DFT results

Be2Cd3Se5 [R3m], at the lattice parameters of Be2Zn3Se5 | DFT-HSE06 | lowest optical phonon at the zone centre (negative if imaginary): -29.96 cm⁻¹
Cu3Sc3Se8Si [P-4] | DFT-PBEsol | lowest optical phonon at the zone centre (negative if imaginary): 26.88 cm⁻¹
AuCaSi [Pmma] | DFT-PBEsol | lowest optical phonon at the zone centre (negative if imaginary): 46.88 cm⁻¹ | electron-phonon coupling constant λ: 0.322 | electrons' mean free path at 300 K: 10.39 nm
N2STi2 [Cmc21], under uniaxial strain of -1% in the [001] direction | DFT-r2SCAN | lowest optical phonon at the zone centre (negative if imaginary): 78.80 cm⁻¹ | mean electronic relative permittivity: 7.209 | long-wavelength refractive index (mean over directions): 2.685
Mo2Ru4Si5Ta [I4/mmm] | PET-OMAD-S (machine-learned potential) | lowest optical phonon at the zone centre (negative if imaginary): 96.26 cm⁻¹
BrRbSe3 [R3m] | DFT-PBEsol | lowest optical phonon at the zone centre (negative if imaginary): -38.76 cm⁻¹
CoGeTa [P4/nmm], under uniaxial strain of +1.5% in the [001] direction, other dimensions fixed | DFT-r2SCAN | lowest optical phonon at the zone centre (negative if imaginary): 88.95 cm⁻¹
CdMgPd3Si [R3m], under uniaxial strain of +1.6% in the [1-100] direction, other dimensions fixed | DFT-PBEsol | lowest optical phonon at the zone centre (negative if imaginary): -41.96 cm⁻¹
AgGaMg2Se4 [I-42m] | DFT-r2SCAN | lowest optical phonon at the zone centre (negative if imaginary): 46.95 cm⁻¹
AlSeSn [P4/nmm] | optPBE-vdW | lowest optical phonon at the zone centre (negative if imaginary): -74.99 cm⁻¹
Ca3Zn3S4Te2 [P3m1] | DFT-PBEsol | lowest optical phonon at the zone centre (negative if imaginary): -30.12 cm⁻¹
Cu3O4Zn [Pmm2] | r2SCAN+rVV10 | lowest optical phonon at the zone centre (negative if imaginary): 83.22 cm⁻¹
Ga3Al5N8 [P3m1] | DFT-PBEsol | lowest optical phonon at the zone centre (negative if imaginary): 71.77 cm⁻¹ | mean lattice thermal conductivity at 300 K: 131.4 W/(m K) | lattice thermal conductivity across the c axis at 300 K: 164.8 W/(m K) | lattice thermal conductivity along the c axis at 300 K: 64.64 W/(m K) | mean lattice thermal conductivity at 300 K with a single isotope of each element: 138.5 W/(m K)
AsBi2Sc4Te [Cmmm] | HISS | lowest optical phonon at the zone centre (negative if imaginary): 65.65 cm⁻¹
Al3CuTi2 [Pm] | DFT-HSE06 | lowest optical phonon at the zone centre (negative if imaginary): 64.82 cm⁻¹
chromium phosphide [Cmcm] | DFT-HSE06 | lowest optical phonon at the zone centre (negative if imaginary): 129.5 cm⁻¹
Ti2Sn [P63/mmc], at 8 GPa | DFT-r2SCAN | lowest optical phonon at the zone centre (negative if imaginary): 78.45 cm⁻¹
Al3PSb2 [I-4m2], +0.5% biaxial strain in the (110) plane | DFT-r2SCAN | lowest optical phonon at the zone centre (negative if imaginary): 67.76 cm⁻¹ | mean lattice thermal conductivity at 300 K: 32.13 W/(m K) | lattice thermal conductivity across the c axis at 300 K: 35.83 W/(m K) | mean lattice thermal conductivity at 300 K with a single isotope of each element: 32.95 W/(m K)
CoGa2Ni [P4/mmm] | DFT-HSE06 | lowest optical phonon at the zone centre (negative if imaginary): 137.3 cm⁻¹
HfPtZn2 [Fm-3m] | DFT-HSE06 | lowest optical phonon at the zone centre (negative if imaginary): 75.42 cm⁻¹
AgAuCs2S2 [P-6m2] | DFT-r2SCAN | lowest optical phonon at the zone centre (negative if imaginary): -76.19 cm⁻¹
Hg5Te7Zn2 [I-4m2] | DFT-PBEsol | lowest optical phonon at the zone centre (negative if imaginary): 18.31 cm⁻¹ | mean lattice thermal conductivity at 300 K: 1.630 W/(m K) | lattice thermal conductivity across the c axis at 300 K: 1.850 W/(m K) | mean lattice thermal conductivity at 300 K with a single isotope of each element: 1.639 W/(m K)
AlGaIn2P4 [P3m1] | PET-OMAD-S (machine-learned potential) | lowest optical phonon at the zone centre (negative if imaginary): 44.90 cm⁻¹
B2NP [I-42d] | DFT-r2SCAN | lowest optical phonon at the zone centre (negative if imaginary): 412.2 cm⁻¹ | mean lattice thermal conductivity at 300 K: 185.3 W/(m K) | lattice thermal conductivity across the c axis at 300 K: 191.2 W/(m K) | lattice thermal conductivity along the c axis at 300 K: 173.5 W/(m K) | mean lattice thermal conductivity at 300 K with a single isotope of each element: 200.0 W/(m K)